Compound	Symmetry	Functional	Result
CsCl-type InSb	Pm-3m	LDA	unit cell volume 50.23 Å³; number of atoms in the cell 2; volume per atom 25.11 Å³
PtNiAgAl3	P3m1	r²SCAN	cell volume (Z = 1) 87.34 Å³; volume per atom 14.56 Å³